formula; space group; functional; volume of the unit cell [Å³]; number of formula units Z
Sb4SeS; P3m1; rev-vdW-DF2; 330.3; 2